Simulation summary

Task: estimate the DFT-PBEsol result for Cu₂CoI₄ (space group Fmm2, No. 42) (+2.25% biaxial strain in the (001) plane).
Answer: highest spin magnetic moment among all atomic sites 2.105 μB, energy difference ΔE with respect to the unstrained lattice 2.594 meV per atom and mean in-plane stress σ_∥ (positive = tensile) 0.644 GPa

Q: What does DFT (LDA) give for Pb2SnS3 (space group Immm) (started as Imm2)?
A: The average volume per atom is 24.0 A^3/atom.

Task: estimate the r2SCAN with spin–orbit coupling result for ZrFe₄Ga (space group F-43m, No. 216).
Answer: spin contribution to the magnetization 1.14 T

Q: What does DFT-HSE06 give for the Bi_S defect in Mg₂CuInS₄ (space group I-42m, No. 121) (1 in 16)?
A: The calculated maximum bandgap in the neighbourhood of the Fermi energy is 0.657 eV, the calculated energy gap between occupied and unoccupied states is 0.000 eV, the net spin magnetic moment per cell is 1 μB and the highest spin magnetic moment among all atomic sites is 0.328 μB.

Q: What does HSE06 with spin–orbit coupling give for the AlAs/GaP₁₋ₓSbₓ (x = 0.3125) heterojunction, strained to GaAs (001)?
A: The valence-band edge of AlAs above that of GaP₀.₆₈₇₅Sb₀.₃₁₂₅ is -0.744 eV, the calculated band gap of AlAs is 1.971 eV and the calculated band gap of GaP₀.₆₈₇₅Sb₀.₃₁₂₅ is 1.456 eV.

Q: What does DFT-r2SCAN give for Ni₃Sn₅Sb (space group P2/m, No. 10)?
A: The calculated band gap including spin-orbit coupling is 0.00 eV.

Task: estimate the DFT-PBEsol result for K2HgSeTe (space group P21/m).
Answer: ΔH_f -0.77 eV/atom

Task: estimate the DFT-r2SCAN result for Pd₈GaAl₂ (space group C2/m, No. 12).
Answer: 4d orbital population per Pd atom (occupied states) 9.4, mean energy of the filled palladium 4d states measured from the Fermi level -3.00 eV, 4s orbital population per Ga atom (occupied states) 1.2, mean energy of the filled gallium 4s states measured from the Fermi level -6.92 eV, 4p orbital population per Ga atom (occupied states) 2.0 and mean energy of the filled gallium 4p states measured from the Fermi level -3.68 eV